Calculated properties

HSE06 gives Sr4GaRuO8 (#65) a calculated bandgap of 2.68 eV.
HSE06 gives K4Cu2PSb (Amm2) a calculated bandgap of 1.82 eV.
Measurements on ScP (Fm-3m) find a band gap of 1.1 eV. r2SCAN gives ScP (P-6m2) a calculated bandgap of 0.00 eV.
LDA predicts that CB4Cl6O (#160) (shear strain of +1.5% between the [11-20] and [0001] directions) has a calculated bandgap of 3.79 eV.
r2SCAN gives Rb2TlInTe2 (Pm) a calculated bandgap of 1.32 eV.
HSE06 predicts that RbYZnCl6 (#163) has a calculated bandgap of 5.94 eV.
HSE06 gives a random alloy of Ca0.246Mg0.754O (#225) a calculated bandgap of 6.00 eV.
PBEsol predicts that TaCu6Ga6 (#71) has a calculated bandgap of 0.00 eV.
HSE06 predicts that InGa2I3 (#139) has a calculated bandgap of 1.43 eV.
HSE06 gives tetragonal potassium hexachlorostannate a calculated bandgap of 4.02 eV.
HSE06 gives SrGeS3 (C2/m) a calculated bandgap of 2.98 eV.
PBEsol predicts that a (110) film of Ta2NbRu2Cu (about 8 Å thick) has a calculated bandgap of 0.00 eV.
mBEEF predicts that Ag2CrSe2F (#59) (ferromagnetic (010) planes stacked antiferromagnetically) has a calculated bandgap of 0.15 eV.
Experiment gives GaAs (F-43m) a band gap of 1.4 eV (zincblende). G0W0@r2SCAN predicts that zinc-blende GaAs (F-43m) (on the r2SCAN structure) has a calculated bandgap of 1.51 eV.
r2SCAN predicts that Ba2Ti11O24 (#1) has a calculated bandgap of 3.16 eV.
LDA predicts that SrAg2Pb2 (#129) has a calculated bandgap of 0.00 eV.
evGW0@r2SCAN predicts that AgCuBi2O2S2 (P-4m2) has a calculated bandgap of 1.16 eV.
GW (G0W0@r2SCAN) gives sodium hydrazinidoborane (#14) a calculated bandgap of 7.75 eV.
HSE03 predicts that ReO3-type calcium hexafluorozirconate has a calculated bandgap of 9.01 eV.
HSE06 gives SrYSi4N7 (#186) a calculated bandgap of 4.16 eV.
GW (G0W0@r2SCAN) gives LiTbSe2 (R-3m) (remark: 4f levels left out) a calculated bandgap of 3.02 eV.
HSE06 predicts that Pt3Rh2Se10 (#164) has a calculated bandgap of 0.00 eV.
r2SCAN predicts that MgBe3Se4 (P-43m) has a calculated bandgap of 3.25 eV.
HSE06 gives Cu4TiTe4 (I-42m) (+1.5% uniaxial strain along [110], other dimensions held) a calculated bandgap of 1.57 eV.
HSE12s gives Ti3Pd4 (#139) a calculated bandgap of 0.00 eV.
HSE06 predicts that Li2BaSb2 (I4/mmm) has a calculated bandgap of 0.26 eV.
HSE06 gives CuNiS2 (#115) a calculated bandgap of 0.16 eV.
HSE06 predicts that Sc2InGaN4 (#65) has a calculated bandgap of 1.54 eV.
LDA gives boron monoselenide (#166) (at the lattice parameters of BS) a calculated bandgap of 1.78 eV.
optB88-vdW+U predicts that KSrHf2O6 (P4/mmm) (on the lattice of KSrNb2O6) has a calculated bandgap of 0.00 eV.
Experiment gives CdIn2Te4 (I-4) a band gap of 1.15 eV (indirect). r2SCAN0 predicts that defect chalcopyrite cadmium indium telluride (#82) (using the r2SCAN-rVV10 relaxed structure) has a calculated bandgap of 2.53 eV.
r2SCAN+rVV10 gives PdTeBr2 (#11) a calculated bandgap of 0.42 eV.